{"formula": "Li4GdSbO6", "sg": "C2", "xc": "DFT (r2SCAN)", "sizes of spin moments (with spin-orbit coupling, Gd) [μB]": 6.81, "net spin moment (with spin-orbit coupling) [μB per formula unit]": 6.97}
{"formula": "LaMnNi3Al", "sg": "P-6m2", "xc": "DFT (r2SCAN)", "reflectance (450 nm) [%]": 50, "reflectance (550 nm) [%]": 52, "reflectance (633 nm) [%]": 56, "reflectance (650 nm) [%]": 56}
{"formula": "V3Co3Ga2 intermetallic", "sg": "R3m", "xc": "DFT (r2SCAN)", "mean Bader charge (V) [e]": 0.77, "mean Bader charge (Co) [e]": -0.65, "mean Bader charge (Ga) [e]": -0.19}
{"formula": "Ni3Pd7 intermetallic", "sg": "C2/m", "xc": "PBEsol+DMFT at 600 K with a fixed double counting", "magnetic ions' share of the states at the poorer edge of the gap by DMFT, taken as 0 if there is no gap or a wide band sets it [%]": 0.00}
{"formula": "W", "sg": "Ibam", "xc": "MS-PBEl", "density of states within about 0.2 eV of the Fermi level [states/eV per atom]": 0.952}
{"formula": "rock-salt MnO", "sg": "Fm-3m", "xc": "DFT (LDA)", "remark": "the mean of the levels into which its lower symmetry splits it; negative for an imaginary frequency, though too near zero to be told from a real one", "TO phonon at Γ [cm⁻¹]": -16.3, "lab value": "zone-centre TO phonon = 262 cm⁻¹ (main resonance of two-oscillator fit, IR reflectivity oscillator fit)"}
{"formula": "C18H14Te", "sg": "C2/c", "xc": "r2SCAN+rVV10", "mean Bader charge (Te) [e]": 0.97}
{"formula": "Mn2Fe intermetallic", "sg": "Cmcm", "xc": "DFT (r2SCAN)", "field gradient Vzz (Fe) [×10²¹ V/m²]": -2.96, "field gradient's asymmetry (Fe)": 0.05}